Calculated properties

compound; symmetry; system; theory; remark; result; experimental value
Cu2CdSiS4(010) covered by TiN(100); -; -; r²SCAN+rVV10; -; "shortest interatomic distance across the interface 1.95 angstrom; dipole-induced potential shift at the interface -1.03 eV"; -
IGZO (InGaZnO4); P2/m; Al–vacancy defect pair (Al(Ga)–V(Zn)), an ordered alloy; HSE06 hybrid DFT; "the host may rearrange around Al_Ga–v_Zn(0); Al_Ga–v_Zn can rearrange into a lower defect; the host may rearrange around v_Zn(0)"; association energy (positive means attraction) for neutral defects 0.04 eV; -
Sc6P5Cl; C2/m; -; r2SCAN meta-GGA; -; computed band gap 0.00 eV; -
Ta2Mg2O7; P-1; at 300 K; r2SCAN meta-GGA; -; "upper cut-off frequency enclosing 50% of the integrated spectral thermal conductivity κ(ω) 59 1/cm; upper cut-off frequency enclosing 90% of the integrated spectral thermal conductivity κ(ω) 313 1/cm"; -
a-Al3NO3; -; P-on-Al substitution (P(Al)), mean over sites; HSE06 hybrid DFT; "this method failed its lab check in oxides; a learned potential made the glass"; "effective Hubbard U in charge state +1 -1.49 eV; effective Hubbard U in charge state 0 2.48 eV"; -
Zn0.6Sn0.4O1.4/GaN stack; -; -; r²SCAN with hybrid band edges; a learned potential made the glass; valence band offset ΔE_v (positive if lower in the insulator) 0.831 eV; -
Fm-3m RbBr(110) on P63mc CdSe(11-20); -; -; r²SCAN+rVV10; -; "W_sep 0.269 J/m2; shortest interatomic distance across the interface 2.73 angstrom; dipole-induced potential shift at the interface -1.28 eV"; -
CuZn(110) on ZrO2(101) (tetragonal zirconia structure); -; -; r²SCAN+rVV10 with HSE06 band edges; -; Schottky barrier to the conduction band 1.66 eV; -
cesium magnesium chloride (CsMgCl3); P63/mmc; at 300 K; r²SCAN+rVV10; -; "force from third-order IFCs as % of that from second-order IFCs at classical thermal displacements 22; percent 4-phonon contribution to τ⁻¹ of heat-carrying phonons 22; off-diagonal contribution to lattice thermal conductivity in percent 9"; -
Co2Ca2BSi; Immm; -2% biaxial strain in the (100) plane; r2SCAN meta-GGA; -; atomic volume 17.3 Å3/atom; -
Au(001)/Ti-ended Ti5Si3(0001) interface; -; -; r²SCAN+rVV10; this method failed its lab check; "W_sep 3.70 J/m2; work of adhesion (limited to the metal's work of cohesion) 2.79 J/m2; contact angle (CA) 0 degrees"; -
PtPdRhTa; I-4m2; -; r2SCAN meta-GGA; -; "ε_1 at 633 nm 11; ε_2 at 633 nm 21"; -
Ti3Ta2C2N3; P-6m2; -; DFT (PBEsol); -; lowest zone-center optical phonon frequency (negative if imaginary) 44.71 1/cm; -
PtSc4C2; Cmcm; -; r2SCAN meta-GGA; -; net magnetization 0.21 μ_B/atom; -
CsN2H5; Pnma; mobile electrons; HSE06+SOC; -; "Seebeck coefficient S at T = 900 K and doping concentration 1e+18 cm⁻³ -528 μV K⁻¹; Seebeck coefficient S at T = 900 K and doping concentration 1e+19 cm⁻³ -332 μV K⁻¹; Seebeck coefficient S at T = 900 K and doping concentration 1e+20 cm⁻³ -151 μV K⁻¹"; -
In3ScS6; R3; -; r2SCAN meta-GGA; -; "lattice parameter along the a axis 6.571 angstrom; lattice parameter c 17.69 angstrom"; -
NbRbP2O8; C2/m; -; HSE06+BSE; -; "binding energy E_bind of the lowest momentum-direct exciton 1.210 eV; first bright exciton energy E_X 3.542 eV; refractive index at λ = 589 nm from the Bethe–Salpeter equation 1.867"; -
tetradymite-type Bi2Te2Se; -; -1.5% uniaxial strain along [1-100]; r²SCAN+D3(BJ); -; computed minimum direct band gap 0.583 eV; unstrained Bi2Te2Se (R-3m): band gap 0.29 eV (maximum of Bi2Te3-Bi2Se3 solid solutions, near this composition)
Ti5ZrGe3; Amm2; -; OFR2; doubtful: it includes the strain energy of another functional's geometry; Zr2Ge–Ti2Ge mixing energy (P-62m endmembers as reference) 64.94 meV per atom; -
NaCdBr3; R-3; -; r2SCAN meta-GGA; -; bulk modulus B 25 GPa; -
Zn3Cs2S4; Ibam; -; r²SCAN+rVV10; -; "effective electron mass in the a direction 0.37 m_e; electron m* (∥ b) 0.37 m_e; m_e*[001] 0.38 m_e"; -
Si0.9375Sn0.0625/Si0.25Ge0.75 interface, (001) orientation, at the in-plane lattice constant of Si0.25Ge0.75; -; -; HSE06+SOC; -; "conduction band offset ΔE_c (positive if lower in the first layer) 0.555 eV; valence band offset ΔE_v (positive if lower in the second layer) -0.334 eV; computed band gap of the first layer 0.704 eV; computed band gap of the second layer 0.925 eV"; -
Li4SeO5; C2/c; at 600 K; r2SCAN meta-GGA; -; "force from third-order IFCs as % of that from second-order IFCs at classical thermal displacements 22; percent 4-phonon contribution to τ⁻¹ of heat-carrying phonons 14; off-diagonal contribution to lattice thermal conductivity in percent 20"; -
C2/m Ni3Sn4(001) on P-4m2 InGaSb2(001) [zincblende (100)]; -; -; r²SCAN+rVV10; -; "shortest interatomic distance across the interface 2.34 angstrom; dipole-induced potential shift at the interface 0.03 eV"; -